r²SCAN+rVV10 run on Tl3ScNp2Te6 (C2/m) finished: magnetic moment = 0.00 μB/formula unit
HSE06 hybrid DFT run on chalcopyrite LiInSe2 finished: total magnetic moment per formula unit = 0.00 μB
DFT (PBE) run on SnPSe3 (P21/c) finished: total spin moment = 0.00 μB per formula unit
DFT (PBE) run on NaIn2CrF6 (Fm-3m) finished: net magnetic moment = 3.0 μB per formula unit
r²SCAN+rVV10 run on 1T-TiTe2 (P-3m1) finished: net magnetic moment = 0.00 μB/formula unit
AM05 run on Cr2AlN (P63/mmc) (remark: another spin order may be lower) finished: net magnetic moment = 2.53 μB/formula unit
r2SCAN meta-GGA run on Zr3Ti2Si3B (P63/mcm) (remark: the magnetic order is undecided) finished: net moment per formula unit = 0.00 μB
r2SCAN meta-GGA run on EuB2O4 (P21/c) finished: total spin moment per formula unit = 7.0 μB
r2SCAN meta-GGA run on V2CoMg (F-43m) (remark: another spin order may be lower) finished: total spin moment = 3.00 μB per formula unit
AM05 run on Sr2ZrMnO6 (P4/mmm) (remark: not the ground state) finished: magnetic moment = 3.02 μB/formula unit
PBEsol+SOC run on Ba2RuZnO6 (Fm-3m) (remark: not the ground state) finished: magnetic moment = 1.96 μB per formula unit
r²SCANh run on Hf8Ge(CN2)3N10 (P-3m1) finished: total magnetic moment per formula unit = 0.00 μB
vdW-DF-cx run on Sr2IrO4 (P2/m) (remark: another spin order may be lower) finished: net magnetic moment = 0.89 μB per formula unit
r²SCAN+rVV10 run on Zr2PSe2 (R-3m) finished: magnetic moment = 0.00 μB per formula unit
r2SCAN meta-GGA run on Sc6SeS5 (P-3m1) finished: total spin moment = 0.00 μB per formula unit
r2SCAN meta-GGA run on PtHfIrO6 (Pm) (remark: the magnetic order is undecided) finished: total magnetic moment = 0.22 μB per formula unit